## Pr2MgNi2 (space group P4/mbm), (201) surface
PET-MAD results
adsorption energy of intact N2 from a machine-learned potential, with geometries optimized by the same potential: -1.30 eV